DFT results

Calculations on hexagonal dinickel phosphide with revTPSS yield a spin moment per Ni atom of 0.00 μB. Calculations on BaNd2Ti3O10 (space group Cmcm, No. 63) with r²SCAN yield an occupation n_5p per Ba atom of 5.9, a mean energy of the filled barium 5p states measured from the valence band edge of -10.34 eV, an occupation n_5d per Nd atom of 1.2, a mean energy of the filled neodymium 5d states measured from the valence band edge of -2.80 eV, an occupation n_3d per Ti atom of 2.0 and a mean energy of the filled titanium 3d states measured from the valence band edge of -3.05 eV. Calculations on Sc4RuCu2Al (space group R-3m, No. 166) with r²SCAN yield a reflectance at a wavelength of 450 nm of 50 %, a reflectance at a wavelength of 550 nm of 48 %, a reflectance at a wavelength of 633 nm of 46 % and a reflectance at a wavelength of 650 nm of 45 %. With r²SCAN, we obtain for Fe34Co28P24Si14 glass (remark: a learned potential made the glass) a mass density of 6.82 g cm⁻³. With r²SCAN, we obtain for ScCo6Ge6 (space group Imm2) a NN Co–Ge separation of 2.39 angstrom, a nearest-neighbour Ge–Ge distance of 2.44 angstrom and a NN Sc–Ge separation of 2.63 angstrom. With r²SCAN, we obtain for BaTiNiP2 (space group I-4m2) a Pugh's ratio B/G of 1.89, a P-wave velocity VP of 5.06 km s⁻¹, a shear-wave speed cs of 2.82 km s⁻¹, a mean sound velocity vm of 3.14 km s⁻¹, a Debye characteristic temperature of 343 K and a theoretical minimum κL of 0.80 W m-1 K-1. Calculations on CuInSeS (space group I2_12_12_1, No. 24) with r²SCAN yield a per-axis rms displacement of Cu atoms from equilibrium at 298 K of 0.134 angstrom, a per-axis rms displacement of In atoms from equilibrium at 298 K of 0.107 angstrom, a per-axis rms displacement of Se atoms from equilibrium at 298 K of 0.102 angstrom and a per-axis rms displacement of S atoms from equilibrium at 298 K of 0.102 angstrom. With r²SCAN, we obtain for erbium phosphide (space group Fm-3m, No. 225) a CIELAB lightness of 66, a CIELAB a* of 2, a CIELAB b* of 2 and a CIELAB chroma of 3. With r2SCAN+U, we obtain for Y3Cu3O8 (space group P21) a ρ of 5.18 g cm⁻³ and a decomposition energy (negative if stable) of 58 meV atom⁻¹. With r2SCAN+rVV10 with HSE06 band edges, we obtain for In on Bi's site in BiIn3S4 (space group Cc) a (2+/+) thermodynamic transition level above the valence band edge of 1.16 eV, a (2+/+) thermodynamic transition level below the conduction band edge of 0.04 eV, a (+/0) thermodynamic transition level above the valence band edge of 1.19 eV and a (+/0) thermodynamic transition level below the conduction band edge of 0.01 eV. With r²SCAN, we obtain for Er3Ni6Ga2 (space group Im-3m) an average Bader charge of Er of 1.32 e, an average Bader charge of Ni of -0.56 e and an average Bader charge of Ga of -0.30 e. Calculations on Ca5Bi3 (space group P6_3/mcm, No. 193) with r2SCAN+rVV10 yield a modulus of rigidity of 26.5 GPa, an elastic modulus of 64.2 GPa, a Poisson coefficient of 0.21, a ρ of 5.36 g cm⁻³, a bulk modulus (K) of 35.4 GPa and an AU of 0.40. With r2SCAN + spin-orbit coupling, we obtain for La5FeRe3O16 (space group P-1) a Fe orbital magnetic moment (spin quantization axis along [0.47 0.46 1]) of 0.048 μB and a Fe orbital magnetic moment (spin quantization axis along [1 0.66 −0.18]) of 0.042 μB. With r²SCAN, we obtain for Ca3Mg4Si4 (space group Immm, No. 71) a ħω_p of 1.33 eV, a √⟨v_F²⟩ of 3.59 ×10⁵ m/s, an interconnect figure of merit ρλ of 109 ×10⁻¹⁶ Ω m², a plasma frequency along the direction where it is lowest of 0.67 eV, a maximum plasma frequency of 1.98 eV and an electrical resistivity times electron mean free path (ρ·λ) for transport along the best axis of 56.1 ×10⁻¹⁶ Ω m². With r²SCAN, we obtain for U2SbO2 (space group I4/mmm) an Im ε_inter at ħω = 0.5 eV of 13, an Im ε_inter at ħω = 0.75 eV of 15, an Im ε_inter at ħω = 1 eV of 10, an Im ε_inter at ħω = 1.25 eV of 9.2, an Im ε_inter at ħω = 1.5 eV of 16 and an Im ε_inter at ħω = 2 eV of 8.4. Calculations on Al16O23 (space group P1, No. 1) with r²SCAN yield a magnetic moment of 0.0 μ_B/atom. With r²SCAN, we obtain for Y2Ni2In (space group P4/mbm, No. 127) a bulk modulus B0 of 87 GPa. With r2SCAN+rVV10 with HSE06 band edges, we obtain for a Br-for-Te substitution (Br_Te) in Cs2Te2 (space group Pbam, No. 55) a number of unpaired electrons in the +1 charge state of 0.00, a number of unpaired electrons in the 0 charge state of 1 and a number of unpaired electrons in the -1 charge state of 0.00. Calculations on Tm3Cu4Sn4 (space group Immm, No. 71) with r²SCAN yield a dip position in the reflection spectrum of 580 nm and a reflectivity at the dip wavelength of 45 %. Calculations on FePuF5 (space group C2/c) with r2SCAN+U yield an energy above the convex hull of 92 meV atom⁻¹, a ρ of 5.74 g cm⁻³ and an E_form (SOC) of -3.379 eV/atom. Calculations on W4Co8NiPt3 (space group I4/mmm) with MACE-MPA-0 (machine-learned potential) yield a bulk modulus B0 of 263 GPa. Calculations on RbZn4P3 (space group P4/mmm, No. 123) with r²SCAN yield a mn* parallel to the (001) plane of 0.17 m_0 and a conduction-band effective mass along c of 37 m_0. With r2SCAN+rVV10, we obtain for SrBi2Cu2O4Te2 (space group I4/mmm, No. 139) an occupation n_6s per Bi atom of 1.6, an occupied Bi 6s band center relative to the Fermi level of -8.43 eV, an occupation n_6p per Bi atom of 1.6, an occupied Bi 6p band center relative to the Fermi level of -3.26 eV, an occupation n_3d per Cu atom of 9.7 and an occupied Cu 3d band center relative to the Fermi level of -2.78 eV. Calculations on K4TlNp3O12 (space group Im-3m, No. 229) with r2SCAN+U yield a volume of 16 Å³ per atom. Calculations on Ni12Zn3Al (space group P4/mmm) with r²SCAN yield a formation energy from the elements of -0.2 eV/atom. With r²SCAN, we obtain for Ni5Ag (space group P4/mmm) (on the lattice of Ni5Cu) a magnetic moment of 0.6 μ_B/atom. With r²SCAN, we obtain for Ni6GeSb (space group Pmm2, No. 25) a bare conduction-electron plasma energy Ep of 4.89 eV, a lowest principal unscreened plasma frequency of 4.10 eV, a lowest plasmon energy ħω_pl of 18.44 eV, a plasmonic quality factor −ε1/ε2 at 633 nm of 0.39, an αs (opaque sample) of 40 % and a T_lum (film thickness 10 nm) of 33 %. Calculations on SrPt (space group P63/mmc) with r²SCAN yield a ħω_p of 3.30 eV, a √⟨v_F²⟩ of 5.65 ×10⁵ m/s, an interconnect figure of merit ρλ of 27.7 ×10⁻¹⁶ Ω m², a plasma frequency along the direction where it is lowest of 2.36 eV, a maximum plasma frequency of 4.63 eV and an electrical resistivity times electron mean free path (ρ·λ) for transport along the best axis of 14.7 ×10⁻¹⁶ Ω m². Calculations on RbGdZnTe3 (space group Cmcm, No. 63) with r2SCAN+rVV10 shifted to the HSE06 gap yield a long-wavelength refractive index of 2.57, an electronic dielectric constant of 6.58, a real refractive index (589 nm) of 2.89, a zero-frequency electronic birefringence Δn(0) of 0.170, a birefringence at 589 nm of 0.324 and a direct optical absorption onset E_onset at 1 μm⁻¹ of 2.31 eV. Calculations on the (0001) surface of Tl3AsSe3 (space group R3m) with r2SCAN+rVV10 yield a specific surface energy of 0.3 J/m2. With r2SCAN with HSE06 band edges, we obtain for H in an interstitial position (H_i) in K2ZrGe2O7 (space group C2/c, No. 15) (Δμ at the growth limit of lowest defect ΔHf) an energy of formation for net charge +1 with the electron chemical potential at the VBM of -2.67 eV, an energy of formation for net charge 0 with the electron chemical potential at the VBM of 2.34 eV and an energy of formation for net charge -1 with the electron chemical potential at the VBM of 5.94 eV. Calculations on LaMgPd2Ge2 (space group P-3m1, No. 164) with r²SCAN yield a ħω_p of 5.05 eV, a √⟨v_F²⟩ of 6.21 ×10⁵ m/s, an interconnect figure of merit ρλ of 12.3 ×10⁻¹⁶ Ω m², a plasma frequency along the direction where it is lowest of 4.13 eV, a maximum plasma frequency of 5.45 eV and an electrical resistivity times electron mean free path (ρ·λ) for transport along the best axis of 10.7 ×10⁻¹⁶ Ω m².